Computed values

We ran r2SCAN on Ba5Si3F (I4/mcm, No. 140) and found that its volume of the conventional unit cell is 1191 Å³ and its number of atoms in the cell is 36.
We ran PBE on SnGeO4 (I41/a) and found that its cell volume V is 259.6 Å³ and its number of atoms in the cell is 24.
We ran HSE06 on Hf6GaSb2 (P-62m) and found that its unit cell volume is 190.5 Å³ and its number of formula units Z is 1.
We ran r2SCAN on YbRuIn2 (Cmcm, No. 63) and found that its unit cell volume (16 atoms) is 342.9 Å³.
When LiTlSn2I6 (R3) is calculated with r²SCAN+rVV10, the unit-cell volume (hexagonal axes, 30 atoms) is 1188 Å³.
When Heusler Mn2VAl (Fm-3m) is calculated with r²SCAN+D3, the volume of the conventional unit cell (16 atoms) is 217.4 Å³.
When Cu2O3 (Fdd2, No. 43) is calculated with r2SCAN, the conventional cell volume (Z = 8) is 394.4 Å³ and the volume per atom is 9.860 Å³.
We ran r2SCAN on LiSr3Pd (Pnma, No. 62) and found that its cell volume V is 749.2 Å³ and its number of formula units Z is 4.
When Mo2O5(TeO3) (P-1, No. 2) is calculated with r²SCAN+rVV10, the cell volume V (22 atoms) is 302.9 Å³.
When 1T-VTe2 (P-3m1, No. 164) is calculated with LDA (remark: doubtful), the unit cell volume is 71.26 Å³ and the number of atoms in the cell is 3.
When HfTiNbC3 (Imm2, No. 44) is calculated with PBEsol, the unit cell volume (12 atoms) is 132.6 Å³.
When ordered SnS1.5Te0.25Se0.25 (R3m, No. 160) is calculated with PBE, the conventional cell volume (hexagonal axes) is 940.9 Å³ and the number of atoms in the cell is 36.
We ran r2SCAN on L12 NbIr3 and found that its unit-cell volume (4 atoms) is 59.29 Å³.
When rock-salt InSe (Fm-3m) is calculated with PET-OMat-S (machine-learned potential), the unit cell volume is 208.4 Å³ and the number of atoms in the cell is 8.
When BaPdZnIn (R3m, No. 160) is calculated with PBEsol, the unit-cell volume (hexagonal axes, 12 atoms) is 311.0 Å³.
When Y2Co2In (P4/mbm, No. 127) is calculated with PBE, the cell volume V (Z = 2) is 200.4 Å³ and the volume per atom is 20.04 Å³.
We ran LDA on BaNiF6 (R-3m, No. 166) and found that its unit-cell volume (hexagonal axes, 24 atoms) is 300.5 Å³ and its volume per atom is 12.52 Å³.
When HfPdPtAl (F-43m, No. 216) is calculated with SCAN, the cell volume (Z = 4) is 255.9 Å³.
When Cs2Au2ICl5 (Cmmm, No. 65) is calculated with r²SCAN+rVV10, the volume of the conventional unit cell is 1258 Å³ and the number of formula units Z is 4.
When Ni4HgSb (C2/m, No. 12) is calculated with r2SCAN, the unit cell volume (12 atoms) is 163.7 Å³ and the volume per atom is 13.64 Å³.
We ran PBEsol on CsNaPtAs2 (Cmcm) and found that its volume of the conventional unit cell is 531.1 Å³ and its number of formula units Z is 4.
When MoSiO5 (P4/mnc, No. 128) is calculated with r²SCAN+rVV10, the unit cell volume (56 atoms) is 766.1 Å³ and the volume per atom is 13.68 Å³.
When CsK3Ag2P2 (Pm, No. 6) is calculated with r²SCAN+rVV10, the volume of the conventional unit cell is 233.9 Å³ and the number of formula units Z is 1.
When CsGaO2 (I-42d, No. 122) is calculated with PBEsol, the unit-cell volume (Z = 4) is 278.9 Å³.